{"formula": "strontium indium sulfide", "sg": "Fddd", "case": "Ni_In center, Wyckoff position 32h (0.09, 0, 0.95)", "xc": "HSE06", "transition level above valence band (+1/0) [eV]": 0.07, "transition level below conduction band (+1/0) [eV]": 3.15, "transition level above valence band (0/-1) [eV]": 0.91, "transition level below conduction band (0/-1) [eV]": 2.31}